Calculated properties

Task: estimate the AM05 result for Hf2NbBi (P4/mmm).
Answer: elastic constant C13 82.86 GPa, elastic constant C33 192.9 GPa, elastic constant C44 65.77 GPa, Poisson's ratio (Hill average) 0.288, longitudinal speed of sound in a polycrystal 4.011 km/s and transverse speed of sound in a polycrystal 2.188 km/s

Task: estimate the PBEsol result for tetragonal TiPt2Cu (I4/mmm).
Answer: elastic constant C13 187.1 GPa, elastic constant C33 324.9 GPa, elastic constant C44 122.6 GPa, Drude plasma energy (mean over directions) 4.842 eV, Drude plasma energy (in the basal plane) 4.043 eV and Drude plasma energy (along c) 6.136 eV

Task: estimate the PBEsol result for tetragonal CuAl3As2Se2 (P-4m2).
Answer: elastic constant C13 57.41 GPa, elastic constant C33 100.1 GPa, elastic constant C44 42.88 GPa, Poisson's ratio (Hill average) 0.301, longitudinal speed of sound in a polycrystal 5.253 km/s and transverse speed of sound in a polycrystal 2.801 km/s

Q: What does PBEsol give for HfTiNbZn (P4mm)?
A: The elastic constant C13 is 100.4 GPa, the elastic constant C33 is 144.7 GPa, the elastic constant C44 is 60.54 GPa, the Drude plasma energy (mean over directions) is 4.798 eV, the Drude plasma energy (in the basal plane) is 5.305 eV and the Drude plasma energy (along c) is 3.573 eV.